Simulation summary

Experimentally, SiC (3C, F-43m) at ambient pressure has a Debye temperature of 1200 K (300 K). Experimentally, SiC (phase not stated) at ambient pressure has a Poisson's ratio of 0.17 (single crystal), a longitudinal speed of sound of 12.099 km/s (ceramic) and a transverse speed of sound of 7485 m/s (ceramic). PBEsol gives 2H-SiC in P63mc (at 4 GPa) an elastic constant C33 of 569.0 GPa, an elastic constant C44 of 151.4 GPa, a Poisson's ratio (Hill average) of 0.188, a longitudinal speed of sound in a polycrystal of 12.20 km/s, a transverse speed of sound in a polycrystal of 7.562 km/s and an elastic Debye temperature of 1146 K.
PBEsol gives tetragonal AlB2N2P in I-4m2 (biaxially strained by -2.4% in the (001) plane) an elastic constant C33 of 455.9 GPa, an elastic constant C44 of 205.7 GPa, an energy relative to the unstrained cell of 14.51 meV/atom, a mean in-plane stress, positive in tension of -10.68 GPa, a Poisson's ratio (Hill average) of 0.216 and a longitudinal speed of sound in a polycrystal of 11.96 km/s.
PBEsol gives hexagonal RbO in P63/mmc an elastic constant C33 of 26.06 GPa, an elastic constant C44 of 15.83 GPa, a Poisson's ratio (Hill average) of 0.312, a longitudinal speed of sound in a polycrystal of 3.273 km/s, a transverse speed of sound in a polycrystal of 1.710 km/s and an elastic Debye temperature of 208.0 K.
PBEsol predicts that matlockite-type PbFBr has an elastic constant C33 of 46.32 GPa, an elastic constant C44 of 21.11 GPa, a Poisson's ratio (Hill average) of 0.324, a longitudinal speed of sound in a polycrystal of 3.035 km/s, a transverse speed of sound in a polycrystal of 1.549 km/s and an elastic Debye temperature of 185.6 K.